Crystal, Symmetry, Theory, Remark, Result
TiTa2Al9, Fmmm, DFT (PBE), -, volume of the conventional unit cell 763.0 Å³; number of formula units Z 4; volume per atom 15.90 Å³
Ge3SiC2, P1, MACE-MPA-0 (machine-learned potential), -, volume of the conventional unit cell 89.60 Å³; number of atoms in the cell 6
Si5C, I-4m2, MEAM (force field), -, volume of the conventional unit cell 201.2 Å³; number of atoms in the cell 12; volume per atom 16.77 Å³
PtMn2SrTe6, Pm, DFT (r2SCAN), -, volume of the conventional unit cell (Z = 8) 2426 Å³
CePt2B, P6222, DFT (r2SCAN), -, volume of the conventional unit cell 207.5 Å³; number of formula units Z 3
D019 Rh3Mo, -, DFT (PBEsol), -, volume of the conventional unit cell 110.3 Å³; number of formula units Z 2; volume per atom 13.79 Å³
TaTi2, P3m1, DFT-LDA, -, volume of the conventional unit cell 196.2 Å³; number of atoms in the cell 12
ScPS, Pnma, DFT (r2SCAN), -, volume of the conventional unit cell 204.5 Å³; number of formula units Z 4
ScBiO2, P-1, r2SCAN+rVV10, -, volume of the conventional unit cell (72 atoms) 1347 Å³; volume per atom 18.71 Å³
Zn7S2Te5, R3m, DFT (PBEsol), -, volume of the conventional unit cell (hexagonal axes) 1067 Å³; number of atoms in the cell 42; volume per atom 25.41 Å³
InB6As7, R3, SOGGA, -, "volume of the conventional unit cell (hexagonal axes, 42 atoms) 633.2 Å³"
CaGeO3, R-3, DFT (r2SCAN), -, "volume of the conventional unit cell (hexagonal axes, Z = 6) 347.4 Å³; volume per atom 11.58 Å³"
CdZnSSe, Pmm2, MACE-MPA-0 (machine-learned potential), -, volume of the conventional unit cell 99.37 Å³; number of formula units Z 1; volume per atom 24.84 Å³
PtNiTh2, Amm2, DFT (r2SCAN), -, volume of the conventional unit cell (8 atoms) 187.0 Å³
FePb2SbO6, Fm-3m, MS1, not the ground state; doubtful: the cell isn't fully relaxed, volume of the conventional unit cell (Z = 4) 501.4 Å³
Cu3VO6, Cmc21, DFT (PBEsol), -, volume of the conventional unit cell (Z = 4) 501.2 Å³; volume per atom 12.53 Å³
SnIn4Mg4, Cm, PET-OMAD-S (machine-learned potential), -, volume of the conventional unit cell 419.0 Å³; number of atoms in the cell 18; volume per atom 23.28 Å³
ordered Hf0.5Zr0.5Cl4, P2, PET-OMat-S+D3(BJ) (machine-learned potential), -, volume of the conventional unit cell (10 atoms) 275.4 Å³; volume per atom 27.54 Å³
LiNa2Te3, Cmcm, PET-MAD-S 1.6 (machine-learned potential), -, volume of the conventional unit cell 711.8 Å³; number of atoms in the cell 24
CaTlSeI, R3m, r2SCAN+rVV10, -, volume of the conventional unit cell (hexagonal axes) 401.0 Å³; number of formula units Z 3; volume per atom 33.42 Å³
MoW3TeSe7, Pm, GFN1-xTB (tight binding), doubtful: it relaxed to a cell whose proportions differ from the given one's by over 8%, volume of the conventional unit cell 231.5 Å³; number of formula units Z 1
In2Cd2AuRu, P4/mmm, DFT (PBEsol), -, volume of the conventional unit cell 522.8 Å³; number of formula units Z 4
Ta2W2Mo2As5P, Cm, SevenNet-l3i5 (machine-learned potential), -, volume of the conventional unit cell 401.6 Å³; number of atoms in the cell 24
Sn4AuAgLa4, Cm, DFT (PBEsol), -, volume of the conventional unit cell 545.7 Å³; number of atoms in the cell 20